NiCoSiO4 in Imma, No. 74, ion: O, by: vacancy, directions: 1 by r2SCAN+U (on a learned potential's structures, which DFT didn't relax again where its forces were small, with any size correction from that potential's own relaxations) => activation energy for oxygen migration by the vacancy mechanism along the most favourable path 1.43 eV